Task: estimate the PBEsol result for Li2MnZr2Br12 (P-31m, No. 162).
Answer: share of the other modes' expansion at 300 K that stiffening modes cancel, by PBEsol 0.0 % and adiabatic warming under pressure at 300 K by PBEsol 25.8 K/GPa

Q: What does PBEsol give for K2Sn2O3 (I213, No. 199)?
A: The share of the other modes' expansion at 300 K that stiffening modes cancel, by PBEsol is 0.0 %.